Calculations on CaNiGa3 [Cmcm, orthorhombic] with r²SCAN yield a bare plasma frequency ω_pl of 4.15 eV, a square root of the mean-square Fermi velocity of 6.50 ×10⁵ m/s, a ρ_0λ product of 19.5 ×10⁻¹⁶ Ω m², a lowest Drude plasma frequency of 3.97 eV, a maximum plasma energy ħω_p of 4.40 eV and a product of resistivity and electron mean free path along the most favourable axis of 18.4 ×10⁻¹⁶ Ω m².

With r²SCAN+rVV10, we obtain for amorphous In60Ga17Zn13W10 oxide (remark: a learned potential made the glass) a density of 6.609 g/cc, an elastic modulus (E) of 105.365 GPa, a ⟨CN_cation⟩ of 5.350, an average nearest-neighbor bond length of 2.081 Å and a formation energy per atom of -1.872 eV per atom.

Calculations on amorphous FeBP (atomic ratio Fe:B:P = 82:10:8) with r²SCAN (remark: a learned potential made the glass) yield a density of 7.266 g/cc, a mean coordination of 12.195, an average nearest-neighbor bond length of 2.520 Å and a formation energy per atom of -0.009 eV per atom.

With r²SCAN, we obtain for Ca2MgZn5 [Cmcm, orthorhombic] a bare plasma frequency ω_pl of 4.41 eV, a square root of the mean-square Fermi velocity of 5.66 ×10⁵ m/s, a ρ_0λ product of 15.5 ×10⁻¹⁶ Ω m², a lowest Drude plasma frequency of 3.48 eV, a maximum plasma energy ħω_p of 5.16 eV and a product of resistivity and electron mean free path along the most favourable axis of 12.1 ×10⁻¹⁶ Ω m².

Calculations on KMg4AsP2 [P4/mmm, tetragonal] with r²SCAN yield a conduction-band effective mass parallel to the ab plane of 0.35 m₀ and an electron effective mass m_e* along the c direction of 0.71 m₀.

Calculations on WFePt2 [P4/mmm, tetragonal] with LDA (VWN) yield an electronic DOS in a window of about ±0.4 eV centered on the Fermi energy of 0.734 states/eV per atom, a spin polarization ratio near the Fermi energy of -30.92 % and a maximum atom-resolved spin moment of 2.855 μ_B.

Calculations on the B2 iron monosilicide(111) surface (Si-terminated, with Fe beneath) with r²SCAN yield a vacuum work function of 5.12 eV.

With r²SCAN, we obtain for the 193Ir Mössbauer parameters of ScHfIrZn [F-43m, cubic] an isomeric shift of iridium referred to Ir metal of 1.78 mm/s and a quadrupole splitting (QS) at the Ir site of 0.00 mm/s.

Calculations on Na3Pd20P6 [Fm-3m, cubic] with r²SCAN yield a net spin moment of 0.00 μB per atom.

With r²SCAN+rVV10, we obtain for InMo6Te6 [C2/m, monoclinic] a principal EFG component V_zz at the In site of -7.27 ×10²¹ V/m², an asymmetry parameter of the electric field gradient at In of 0.07, a size of the In NMR quadrupolar coupling C_Q of 136 MHz and a highest NQR transition frequency for In of 22.6 MHz.

Calculations on Li4TmY3Te8 [R-3m, rhombohedral] with r²SCAN+rVV10 (remark: 4f levels left out) yield an energy above hull (E_hull) of 1 meV per atom, a density of 5.46 g/cc and a formation energy per atom including spin-orbit coupling of -1.512 eV per atom.

With AM05, we obtain for filled skutterudite CeFe4P12 [Im-3, cubic] a net spin moment of 0.00 μB per atom.

Calculations on interstitial H in AlV3O9 [C2/c, monoclinic] (defect formation energy minimized over growth conditions) with r²SCAN with HSE06 band edges yield a formation energy (charge +1, Fermi level at VBM) of -2.10 eV, a formation energy (charge 0, Fermi level at VBM) of 0.64 eV and a formation energy (charge -1, Fermi level at VBM) of 5.30 eV.

Calculations on CdCu2SnTe3Se [Cm, monoclinic] with HSEsol yield a volume per atom of 27.9 Å³/atom.

Calculations on Nd2Cu2Hg [Cmmm, orthorhombic] with Meep, on r²SCAN yield an extinction ratio of the wire grid at 365 nm of 24.8 dB and a pass-axis transmittance of the wire grid at 365 nm of 65 %.

Calculations on CdSnBi2 [I-42d, tetragonal] with MS-B86bl yield an electronic DOS in a window of about ±0.4 eV centered on the Fermi energy of 0.168 states/eV per atom.